Formula  Symmetry  Theory  Result
theta-TaN  P-6m2  r2SCAN+rVV10  cell volume V 21.55 Å³; number of atoms in the cell 2
Al₈Fe₄Sc  I4/mmm  PBE  cell volume V (Z = 2) 369.7 Å³
HMn₂O₄  Cc  r2SCAN+U  cell volume 244.2 Å³; number of atoms in the cell 28
H4CdO2F2  C2/m  vdW-DF  unit cell volume 190.2 Å³; number of atoms in the cell 18; volume per atom 10.56 Å³
BiSbTe3  R3m  PBE+D3(BJ)  unit cell volume (hexagonal axes) 487.8 Å³; number of formula units Z 3
AsCrF₆  R-3  r2SCAN50  unit cell volume (hexagonal axes) 323.2 Å³; number of formula units Z 3
ZrSc5AlAs2  Amm2  PET-MAD-S 1.6 (machine-learned potential)  unit cell volume (Z = 2) 370.2 Å³
BiCl₃  P2₁/c  r2SCAN  unit cell volume (16 atoms) 447.8 Å³
AlGa₃Mg₂Pd₁₀  Amm2  r2SCAN  volume of the conventional unit cell 474.6 Å³; number of formula units Z 2; volume per atom 14.83 Å³
TeTi₇  Fm-3m  PBEsol  unit cell volume 538.6 Å³; number of atoms in the cell 32
F₃K₂Tl  I4/mmm  r2SCAN+rVV10  volume of the conventional unit cell (12 atoms) 232.6 Å³
KO₆Ru₂Sc  P4/mmm  PBEsol  cell volume (Z = 1) 113.3 Å³; volume per atom 11.33 Å³
BaLi₄Pt₂  I4/mmm  r2SCAN  unit cell volume 245.6 Å³; number of formula units Z 2
BaO₃Ti  Amm2  r2SCAN  unit-cell volume (Z = 2) 130.2 Å³
rock salt CHf  -  HISS+SOC  unit-cell volume (8 atoms) 99.24 Å³; volume per atom 12.40 Å³
LaLuO₃  P3m1  WC  volume of the conventional unit cell (5 atoms) 70.42 Å³
ErGaZn  P6₃mc  r2SCAN  cell volume V (6 atoms) 115.7 Å³
r-BN  R3m  GFN1-xTB (tight binding)  unit-cell volume (hexagonal axes) 55.47 Å³; number of atoms in the cell 6
anatase-type SnO2  I41/amd  LDA  unit cell volume (Z = 4) 159.5 Å³
Hf2Pt6C  Fm-3m  vdW-DF3-opt2  volume of the unit cell (Z = 4) 559.5 Å³; volume per atom 15.54 Å³
AuBaGeSr  R3m  HSE06  volume of the unit cell (hexagonal axes) 460.8 Å³; number of formula units Z 3
BaCaNi2Ru2Ge4  C222  HSEsol  volume of the unit cell (20 atoms) 360.9 Å³; volume per atom 18.05 Å³
Au₃O₆Tl  C2/m  r2SCAN+D3(BJ)  conventional cell volume (Z = 2) 284.1 Å³
CN₄Sn₂  Aea2  r2SCAN  unit cell volume 532.6 Å³; number of atoms in the cell 28
Sc9Al4N6  Cmcm  r2SCAN  cell volume (Z = 4) 1082 Å³
Cu2CoSn  F-43m  BEEF-vdW  unit cell volume 224.6 Å³; number of atoms in the cell 16
Nb2C  P-3m1  PBEsol  cell volume V 41.44 Å³; number of formula units Z 1; volume per atom 13.81 Å³
O₄ScTa  Cmc2₁  SevenNet-0 (machine-learned potential)  unit cell volume (24 atoms) 313.2 Å³
Au₂PSr  I-4m2  PBEsol  unit cell volume (8 atoms) 179.1 Å³
SrZn₃  R-3m  r2SCAN  unit cell volume (hexagonal axes, 12 atoms) 270.3 Å³
Al₃InLa₄Zn₄  Pm  PET-OMat-S (machine-learned potential)  unit cell volume 286.8 Å³; number of formula units Z 1
AuCuHgSiS4  I-4  r2SCAN  volume of the conventional unit cell 328.0 Å³; number of atoms in the cell 16; volume per atom 20.50 Å³